crystal & space group & theory & remark & result \\
\hline
tetragonal Ir$_9$FeW$_2$ & P4/mmm, tetragonal & r2SCAN meta-GGA & - & C$_{11}$ 579 GPa; C$_{12}$ 233 GPa; C$_{13}$ 230 GPa; C$_{33}$ 559 GPa; C$_{44}$ 247 GPa; C$_{66}$ 275 GPa \\
orthorhombic GaNi$_2$Ca$_2$ & Immm, orthorhombic & r2SCAN meta-GGA & - & C$_{11}$ 131 GPa; C$_{12}$ 52.1 GPa; C$_{13}$ 35.4 GPa; C$_{22}$ 93.6 GPa; C$_{23}$ 28.8 GPa; C$_{33}$ 91.6 GPa \\
orthorhombic Ni$_3$Co & Pmmm, orthorhombic & r2SCAN meta-GGA & - & C$_{11}$ 424 GPa; C$_{12}$ 168 GPa; C$_{13}$ 82.6 GPa; C$_{22}$ 316 GPa; C$_{23}$ 169 GPa; C$_{33}$ 418 GPa \\
monoclinic Pd$_2$NiAgO$_6$ & C2/m, monoclinic & r2SCAN+U & - & C$_{46}$ -1.3 GPa \\
rhombohedral MoTi$_4$C$_5$ & R-3m, rhombohedral & r2SCAN meta-GGA & - & C$_{11}$ 561 GPa; C$_{12}$ 133 GPa; C$_{13}$ 152 GPa; C$_{33}$ 542 GPa; C$_{44}$ 207 GPa; C$_{14}$ 15.7 GPa \\
triclinic VAlO$_3$ & P-1, triclinic & r2SCAN+U & - & C$_{11}$ 406 GPa; C$_{12}$ 164 GPa; C$_{13}$ 154 GPa; C$_{22}$ 398 GPa; C$_{23}$ 150 GPa; C$_{33}$ 414 GPa \\
cubic Ni$_6$Ca$_3$Ge$_2$ & Im-3m, cubic & r2SCAN meta-GGA & - & C$_{11}$ 149 GPa; C$_{12}$ 68.2 GPa; C$_{44}$ 65.6 GPa \\
cubic AuPd$_{12}$B$_4$ & Im-3, cubic & r2SCAN meta-GGA & - & C$_{11}$ 269 GPa; C$_{12}$ 112 GPa; C$_{44}$ 11.5 GPa \\
La3Ga8Al3 & Immm & r2SCAN meta-GGA & - & C$_{44}$ 51.4 GPa; C$_{55}$ 61.8 GPa; C$_{66}$ 60.9 GPa \\
orthorhombic Al$_3$Ba$_2$Ge & Pmm2, orthorhombic & r2SCAN meta-GGA & - & C$_{44}$ 29.2 GPa; C$_{55}$ 40.7 GPa; C$_{66}$ 29.7 GPa \\
Egyptian blue (CuCaSi$_4$O$_{10}$) & - & r2SCAN meta-GGA & - & C$_{11}$ 227 GPa; C$_{12}$ 98.8 GPa; C$_{13}$ 63.2 GPa; C$_{33}$ 135 GPa; C$_{44}$ 23.9 GPa; C$_{66}$ 64.6 GPa \\
monoclinic Ir$_5$Mn & P2/m, monoclinic & r2SCAN meta-GGA & - & C$_{46}$ 39.2 GPa \\
orthorhombic GaNi$_5$Fe$_6$ & Immm, orthorhombic & r2SCAN meta-GGA & - & C$_{44}$ 111 GPa; C$_{55}$ 149 GPa; C$_{66}$ 113 GPa \\
rhombohedral AlFe & R-3m, rhombohedral & r2SCAN meta-GGA & - & C$_{11}$ 212 GPa; C$_{12}$ 98.2 GPa; C$_{13}$ 90.8 GPa; C$_{33}$ 226 GPa; C$_{44}$ 80.6 GPa; C$_{14}$ -5.2 GPa \\
Ba4SrAg & P21/m & r2SCAN meta-GGA & elastically unstable & C$_{44}$ 5.1 GPa; C$_{55}$ 7.6 GPa; C$_{66}$ -1.0 GPa; C$_{15}$ 1.2 GPa; C$_{25}$ -0.2 GPa; C$_{35}$ 0.6 GPa \\
trigonal Al$_2$Au$_2$MgSr & P-3m1, trigonal & r2SCAN meta-GGA & - & C$_{11}$ 154 GPa; C$_{12}$ 62.5 GPa; C$_{13}$ 29.6 GPa; C$_{33}$ 99.6 GPa; C$_{44}$ 26.8 GPa; C$_{14}$ 0.9 GPa \\
monoclinic ZnMg$_6$Sr$_2$ & C2/m, monoclinic & r2SCAN meta-GGA & - & C$_{46}$ 5.9 GPa \\
Ag1 Co1 F6 Zn1 & Cc, No. 9 & r2SCAN+U & - & C$_{44}$ 12.0 GPa; C$_{55}$ 12.1 GPa; C$_{66}$ 19.4 GPa; C$_{15}$ -6.5 GPa; C$_{25}$ 5.5 GPa; C$_{35}$ -0.1 GPa \\
orthorhombic YPSe & Pnma, orthorhombic & r2SCAN meta-GGA & - & C$_{11}$ 163 GPa; C$_{12}$ 13.3 GPa; C$_{13}$ 48.3 GPa; C$_{22}$ 183 GPa; C$_{23}$ 39.2 GPa; C$_{33}$ 129 GPa \\
orthorhombic Ni$_4$YSi & Cmmm, orthorhombic & r2SCAN meta-GGA & - & C$_{11}$ 256 GPa; C$_{12}$ 102 GPa; C$_{13}$ 114 GPa; C$_{22}$ 287 GPa; C$_{23}$ 118 GPa; C$_{33}$ 323 GPa \\
ternary skutterudite Co$_2$Ge$_3$Se$_3$ & - & r2SCAN meta-GGA & - & C$_{11}$ 208 GPa; C$_{12}$ 49.5 GPa; C$_{13}$ 59.7 GPa; C$_{33}$ 204 GPa; C$_{44}$ 85.9 GPa; C$_{14}$ 10.5 GPa \\
monoclinic TlB$_3$O$_5$ & C2/c, monoclinic & r2SCAN meta-GGA & - & C$_{46}$ -46.6 GPa \\
orthorhombic SnIn$_2$Pt$_2$RhY$_3$ & Amm2, orthorhombic & r2SCAN meta-GGA & - & C$_{11}$ 133 GPa; C$_{12}$ 91.0 GPa; C$_{13}$ 91.5 GPa; C$_{22}$ 173 GPa; C$_{23}$ 83.9 GPa; C$_{33}$ 165 GPa \\
trigonal ZrAl$_2$Ba$_3$O$_8$ & P-3m1, trigonal & r2SCAN meta-GGA & - & C$_{11}$ 213 GPa; C$_{12}$ 65.3 GPa; C$_{13}$ 50.5 GPa; C$_{33}$ 229 GPa; C$_{44}$ 41.3 GPa; C$_{14}$ -11.3 GPa \\
monoclinic Bi$_2$In$_2$Sr$_2$P & C2/m, monoclinic & r2SCAN+rVV10 & - & C$_{44}$ 23.2 GPa; C$_{55}$ 21.7 GPa; C$_{66}$ 9.4 GPa; C$_{15}$ 14.2 GPa; C$_{25}$ -7.5 GPa; C$_{35}$ -6.5 GPa \\
monoclinic Al$_3$Ga$_8$ & C2/m, monoclinic & r2SCAN meta-GGA & - & C$_{46}$ -1.7 GPa \\
C14H18O2 & P-1 & r2SCAN+rVV10 & - & C$_{45}$ 1.3 GPa; C$_{46}$ 2.3 GPa; C$_{56}$ 0.6 GPa \\
monoclinic NaCSO$_3$Cl$_3$·H$_2$O & P2$_1$/c, monoclinic & r2SCAN+rVV10 & - & C$_{46}$ -3.0 GPa \\
triclinic CsGaUO$_{10}$P$_2$ & P-1, triclinic & r2SCAN meta-GGA & - & C$_{11}$ 43.8 GPa; C$_{12}$ 15.7 GPa; C$_{13}$ 23.8 GPa; C$_{22}$ 48.1 GPa; C$_{23}$ 26.5 GPa; C$_{33}$ 87.0 GPa \\
CaSn4 & Cmcm & r2SCAN meta-GGA & - & C$_{44}$ 9.3 GPa; C$_{55}$ 19.0 GPa; C$_{66}$ 19.1 GPa \\
orthorhombic Al$_2$Ca$_2$SrGe$_2$ & Immm, orthorhombic & r2SCAN meta-GGA & - & C$_{44}$ 33.8 GPa; C$_{55}$ 37.9 GPa; C$_{66}$ 36.8 GPa \\
orthorhombic NbCuK$_2$Se$_4$ & Fddd, orthorhombic & r2SCAN+rVV10 & - & C$_{11}$ 76.0 GPa; C$_{12}$ 15.4 GPa; C$_{13}$ 14.1 GPa; C$_{22}$ 32.3 GPa; C$_{23}$ 9.9 GPa; C$_{33}$ 37.0 GPa \\